Simulation summary

compound	symmetry	system	method	result
MgCd2ZnSb4	Pc	temperature: 600, bands: hse06, carriers: electrons, doping: 19	AMSET without the carriers' screening of phonons (r²SCAN's bands fitted to HSE06's, with spin-orbit coupling)	AMSET-predicted Seebeck coefficient α at 600 K for 10¹⁹ cm⁻³ electron doping -345 μV K⁻¹; n-type PF_max at 600 K calculated with AMSET 56.9 μW/(cm K²); n-type PF_max at 600 K (AMSET, best axis) 66.0 μW/(cm K²); AMSET n-type PF_best/PF_worst at 600 K and the optimal doping for the best axis 1.5; peak dimensionless figure of merit for electron carriers at 600 K with an assumed phonon thermal conductivity κph 1.65
Sb2AsS2	C2/m	-	AMSET without the carriers' screening of phonons (r²SCAN's bands fitted to HSE06's, with spin-orbit coupling)	AMSET-predicted Seebeck coefficient α at 600 K for 10¹⁹ cm⁻³ electron doping -274 μV K⁻¹; intrinsic electron–polar-phonon scattering rate at 600 K 121.0 per ps; POP share of the total electron scattering rate at 600 K (pure crystal) 89 %; AMSET n-type conductivity at 600 K for n = 10¹⁹ cm⁻³ 69 S/cm